compound & space group & case & measured & theory & remark & result \\
\hline
Y4MgS7 & Cm & - & - & r2SCAN meta-GGA & - & ⟨q$_{Bader}$⟩(Y) 2.04 e; ⟨q$_{Bader}$⟩(Mg) 1.71 e; ⟨q$_{Bader}$⟩(S) -1.41 e \\
β-AgVO3 & Cm & Ti on V's site, site 2a at 0.42 0 0.64 & - & HSE06 hybrid DFT & - & trap level E$_{t}$ − E$_{v}$ (0/+1) 0.23 eV; trap depth E$_{c}$ − E$_{t}$ (0/+1) 2.63 eV; trap level E$_{t}$ − E$_{v}$ (−1/0) 0.71 eV; trap depth E$_{c}$ − E$_{t}$ (−1/0) 2.14 eV \\
NaSnP & P6$_{3}$mc, no. 186 & - & - & r2SCAN+rVV10 & - & elastic tensor component C$_{11}$ 90.2 GPa; elastic tensor component C$_{12}$ 21.1 GPa; elastic tensor component C$_{13}$ 17.2 GPa; elastic tensor component C$_{33}$ 46.5 GPa; elastic tensor component C$_{44}$ 15.6 GPa \\
orthorhombic Np (0 1 0) & - & Np termination above Np & - & r2SCAN meta-GGA & - & outward shift δz of outer Np atoms with respect to mid-slab -0.04 angstrom \\
MoPd$_{4}$Ag & Pmmm, no. 47 & - & - & r2SCAN meta-GGA & - & shortest Pd–Pd distance 2.66 angstrom; Mo–Pd nearest-neighbor distance 2.67 angstrom; shortest Ag–Ag distance 2.77 angstrom \\
69ZnO·20WO$_{3}$·11GeO$_{2}$ glass & - & - & - & r2SCAN+rVV10 & a learned potential made the glass & mass per unit volume 5.725 g/cm3; Young's modulus 67.4 GPa; average cation CN 4.47; average bond length 1.931 angstrom; energy of formation from the elements -1.81 eV/atom \\
Tl3IBr2 & P-3m1 & - & - & r2SCAN+rVV10 & - & modulus of the bromine nuclear quadrupole coupling e²Qq/h 9.99 MHz; frequency of the uppermost Br NQR line 5.00 MHz \\
HfTi$_{3}$O$_{8}$ & P422, no. 89 & - & - & HSE06+BSE & - & E$_{B}$ of the lowest-lying direct exciton 0.462 eV; excitation energy of the lowest-lying bright excitonic state 3.418 eV; absorption edge at α = 10 μm⁻¹ 3.316 eV; reflectance (589 nm) 19.50 %; index of refraction n for 589 nm light 2.582 \\
TiPdZnAl (1 1 0) & F-43m, no. 216 & 10.9 Å thick film & - & r2SCAN meta-GGA & - & work function 4.49 eV \\
EuMnOsP$_{2}$ & I-4m2, no. 119 & 189Os Mössbauer spectroscopy & - & r2SCAN meta-GGA & - & Os isomer shift relative to a ¹⁸⁹Ir source 0.23 mm/s \\
Co$_{3}$Pd$_{3}$Pt$_{2}$ & Cmmm, no. 65 & - & - & r2SCAN meta-GGA & - & formation enthalpy -0.06 eV/atom \\
YAuGa & Imm2, no. 44 & - & - & r2SCAN meta-GGA & - & 4p-projected electron count per Ga site in the occupied bands 2.6; DOS-weighted average of E − E$_{F}$ over occupied Ga 4p states -2.74 eV \\
Ca$_{2}$AgTaO$_{6}$ & P2$_{1}$/m, no. 11 & electron carriers & - & r2SCAN+SOC & The undoped crystal's own electrons and holes change the coefficient by 10 μV/K or more up to 10¹⁸ per cm³ at 600 K and up to 10¹⁹ at 900 K, and the second set's often at heavier doping and lower temperature too. Those values hang on the gap, and on giving electrons and holes the same relaxation time. r2SCAN usually makes a gap too narrow. HSE06 gives these bands a gap of 1.67 eV & Seebeck coefficient (1e+18 cm⁻³ doping, 300 K) -576 μV/K; Seebeck coefficient (1e+19 cm⁻³ doping, 300 K) -379 μV/K; Seebeck coefficient (1e+20 cm⁻³ doping, 300 K) -193 μV/K; Seebeck coefficient (1e+21 cm⁻³ doping, 300 K) -71 μV/K \\
VMoF$_{6}$ & R-3, no. 148 & - & - & DFT (PBEsol) & - & Hill-averaged shear modulus G$_{H}$ 26.56 GPa; E$_{Hill}$ 59.68 GPa; elastic modulus C$_{11}$ 54.73 GPa; elastic modulus C$_{12}$ -9.28 GPa; elastic modulus C$_{13}$ 26.91 GPa; elastic modulus C$_{33}$ 76.33 GPa \\
Hf$_{2}$CTe & P6$_{3}$/mmc, no. 194 & - & - & r2SCAN meta-GGA & - & absorptive part of the interband relative permittivity at 0.5 eV 39; absorptive part of the interband relative permittivity at 0.75 eV 36; absorptive part of the interband relative permittivity at 1 eV 28; absorptive part of the interband relative permittivity at 1.25 eV 25; absorptive part of the interband relative permittivity at 1.5 eV 21; absorptive part of the interband relative permittivity at 2 eV 14 \\
Sm$_{3}$AgSiS$_{7}$ & P6$_{3}$, no. 173 & - & - & r2SCAN meta-GGA & - & electronic dielectric constant 6.84; ionic contribution to the dielectric constant 8.39; RI 2.62; double refraction 0.031; sub-gap reflectivity R 0.200; electronic polarizability α$_{e}$ 40.6 Å³ per formula unit \\
Ca$_{2}$Fe$_{2}$CP$_{2}$ & C2/m, no. 12 & - & - & r2SCAN meta-GGA & - & elastic tensor component C$_{46}$ 2.4 GPa \\
RbFeBr$_{3}$ & C2/c, no. 15 & - & - & HSE06 hybrid DFT & - & calculated minimum direct band gap 3.79 eV \\
Sc$_{5}$GaAl$_{2}$ & I4/mcm, no. 140 & - & - & r2SCAN meta-GGA & - & average volume per atom 21.0 Å³/atom \\
Hf$_{18.18}$Si$_{18.18}$N$_{18.18}$O$_{45.45}$ glass & - & Al$_\text{Si}$ defect, averaged over sites & - & HSE06 hybrid DFT & this method failed its lab check in oxides; a learned potential made the glass; the carrier often lies away from the defect & trap level E$_{t}$ − E$_{v}$ (−1/0) 0.98 eV; trap depth E$_{c}$ − E$_{t}$ (−1/0) 3.41 eV \\
CoRuSi & P4/nmm, no. 129 & - & - & r2SCAN meta-GGA & - & unscreened Drude plasma energy 3.07 eV; lowest of the three principal unscreened plasma energies 2.75 eV; lowest plasmon frequency 22.95 eV; fraction of incident sunlight absorbed by an opaque specimen 43 %; VLT (10 nm film) 24 %; width of the hyperbolic region 0.00 eV \\
B20 CoSi & P213 & - & density = 6.58 g/cm³ & r2SCAN+rVV10 & - & crystal density 6.90 g/cm3; formation energy ΔE$_{cp}$ relative to the most competing phases -111 meV atom⁻¹; crystal binding energy relative to isolated atoms 5.41 eV/atom; DOS at the Fermi level 0.14 per eV per atom \\
AtCl$_{3}$ & Cmc2$_{1}$, no. 36 & - & - & r2SCAN+rVV10 & - & hull distance 24 meV atom⁻¹; crystal density 4.28 g/cm3; ΔH$_{f}$ (incl. SOC) -0.534 eV/atom \\
HfTi$_{2}$IrAu$_{2}$Al$_{3}$ & Amm2, no. 38 & - & - & TM & - & density of electronic states g(E) within roughly 0.2 eV on either side of the Fermi level 0.618 states/eV per atom \\